## Cd(BF4)Br (space group C2/m, monoclinic)
r²SCAN+rVV10 results
field gradient Vzz (Cd): 10.6 ×10²¹ V/m²
field gradient's asymmetry (Cd): 0.96
field gradient Vzz (B): 0.31 ×10²¹ V/m²
field gradient's asymmetry (B): 0.19
quadrupole coupling size (B): 0.307 MHz
highest NQR line (B): 0.154 MHz

## Y6Mg23Sn (space group Fm-3m, cubic)
r2SCAN results
colour CIELAB (L*): 85
colour CIELAB (a*): -1
colour CIELAB (b*): -1
colour CIELAB (C*): 2